| Formula | Symmetry | Theory | Remark | Total magnetic moment [μB per formula unit] |
|---|---|---|---|---|
| MgPt2Ga | I4/mmm | r²SCAN | - | 0.00 |
| TlNb3O8 | P21/m | r²SCAN | - | 0.00 |
| LiCo2FeS4 | C2 | r2SCANh | - | 0.00 |
| Ga2Ge2Se | I41/amd | r²SCAN | - | 0.00 |
| LiAuI2 | I-42m | r2SCAN+rVV10 | - | 0.00 |
| FePd | P63/mmc | TPSS | another spin order may be lower | 3.21 |
| TlBaBr3 | Pnma | r²SCAN | - | 0.00 |
| La2IrI | P-3m1 | r2SCAN+rVV10 | - | 0.00 |